{"formula": "Cd₄MnTe₅", "sg": "No. 82", "case": "temperature: 300, grain: 50, mass of: Mn, mass: 112.4", "xc": "Boltzmann equation in r2SCAN, with Mn's mass set to 112.4", "average phonon linewidth-to-frequency ratio at 300 K from the r2SCAN Boltzmann transport equation with the mass of one element modified [%]": 2.33, "relative coherence contribution to the lattice thermal conductivity at 300 K (BTE, r2SCAN, one element's mass changed) [%]": 2.62, "r2SCAN BTE 4ph share of heat-carrying phonon scattering at T = 300 K with mass substitution on one element [%]": 27.5, "phonon mean free path at 50% cumulative lattice thermal conductivity at 300 K (BTE, r2SCAN, one element's mass changed) [nm]": 206.0}